First-principles data

Dy3Pt4Ga4 in Immm, #71; DFT (r2SCAN); conventional cell volume 409.6 Å³; number of formula units Z 2
Ti2HfMoSi4 in Pmm2; DFT-PBE; conventional cell volume 125.2 Å³; number of formula units Z 1